Computed values

r2SCAN run on Nb₂Co₂InSb (space group No. 122) (remark: without LO-TO splitting) finished: highest zone-center phonon frequency = 284 cm⁻¹
r2SCAN+rVV10 with HSE06 band edges run on Ni(111) on LaGaO3(120) (orthorhombic perovskite structure) (remark: the interface didn't stay intact) finished: electron barrier = 2.51 eV
r2SCAN run on YW₄B (space group No. 59) (remark: the magnetic order is undecided) finished: net magnetic moment = 0.02 μB per atom
r2SCAN+rVV10 run on Ba₂MnThSe₅ (space group No. 36) finished: nearest neighbours (Mn–Se) = 2.45 Å, nearest neighbours (Th–Se) = 2.84 Å, nearest neighbours (Ba–Se) = 3.19 Å
r2SCAN run on FeRh₄Ga₅ (space group No. 123) finished: plasma frequency = 3.37 eV, rms Fermi velocity = 4.57 ×10⁵ m/s, resistivity times mean free path = 22.6 ×10⁻¹⁶ Ω m², lowest plasma frequency = 2.81 eV, highest plasma frequency = 3.62 eV, resistivity times mean free path along best axis = 19.4 ×10⁻¹⁶ Ω m²
r2SCAN+rVV10 run on Cu(001) on Ti-ended Ti5Si3(0001) (Mn5Si3 structure) finished: work of separation = 3.53 J/m², work of adhesion (at most twice the metal's surface energy) = 3.53 J/m², contact angle = 42 degrees, spacing = 0.87 Å
r2SCAN run on Zr₂Se₂S (space group No. 15) finished: plasma frequency = 3.18 eV, rms Fermi velocity = 4.15 ×10⁵ m/s, resistivity times mean free path = 21.7 ×10⁻¹⁶ Ω m², lowest plasma frequency = 2.39 eV, highest plasma frequency = 4.05 eV, resistivity times mean free path along best axis = 14.8 ×10⁻¹⁶ Ω m²
r2SCAN run on damiaoite (PtIn₂) finished: resistivity at 300 K = 5.8 μΩ cm
r2SCAN run on Y₄Zn₂In₅ (space group No. 10) finished: mean interband ε2 from 800 to 2500 nm = 32
r2SCAN+rVV10 run on PbGdAgTe₃ (space group No. 11) finished: sizes of spin moments (with spin-orbit coupling, Gd) = 7.00 μB
TASK run on CaTlInPbI₆ (space group No. 146) (remark: doubtful) finished: hole mass (harmonic mean over directions) = 3.725 m_e
r2SCAN run on Sr-åkermanite (Sr2MgSi2O7) (space group P-421m) (remark: signs depend on the cell's orientation) finished: ions' part of the Pockels coefficient (r41) = 0.19 pm/V, ions' part of the Pockels coefficient (r63) = 0.06 pm/V